Simulation summary

crystal & space group & method & conventional cell volume (14 atoms) [Å³] \\
\hline
K$_3$NaTe$_2$O$_8$ & P$\bar{3}$m1 & r2SCAN+rVV10 & 235.8 \\